Computed values

Task: estimate the r²SCAN result for Ti3GaN (Cmcm, #63).
Answer: phonon-limited resistivity along the most conductive direction at 300 K 15.63 μΩ·cm